Simulation summary

We ran r²SCAN on Y₄RhSe₃ [Cmmm, No. 65] and found that its energy above hull is 33 meV/atom, its cohesive energy is 5.41 eV/atom and its density is 5.94 g/cm³.

We ran r²SCAN+U on Sr₂CuNpO₆ [C2/m, No. 12] and found that its energy above hull is 29 meV/atom, its density is 6.88 g/cm³ and its formation energy with spin-orbit coupling is -2.864 eV/atom.

We ran r²SCAN on Ga₂SiSe [I4̄2d, No. 122] and found that its energy above hull is 37 meV/atom, its cohesive energy is 3.53 eV/atom and its density is 4.42 g/cm³.

We ran r²SCAN+rVV10 on Tl₂PdCl₆ [Fm3̄m, No. 225] and found that its energy above hull is 0.0 meV/atom, its cohesive energy is 2.87 eV/atom, its density is 5.35 g/cm³ and its formation energy with spin-orbit coupling is -0.940 eV/atom.

When TlCuF₅ [C2/c, No. 15] is calculated with r²SCAN+U, the energy above hull is 37 meV/atom, the density is 5.96 g/cm³ and the formation energy with spin-orbit coupling is -1.904 eV/atom.

When Sr₂VWO₆ [C2/m, No. 12] is calculated with r²SCAN+U, the energy above hull is 0.0 meV/atom and the density is 6.82 g/cm³.

We ran r²SCAN+rVV10 on HgAsCl3 [P21/c] and found that its energy above hull is 130 meV/atom, its cohesive energy is 2.20 eV/atom, its density is 4.45 g/cm³ and its formation energy with spin-orbit coupling is -0.634 eV/atom.

When NaLaCdBr₆ [P3̄1c, No. 163] is calculated with r²SCAN+rVV10, the energy above hull is 66 meV/atom, the cohesive energy is 3.44 eV/atom and the density is 4.31 g/cm³.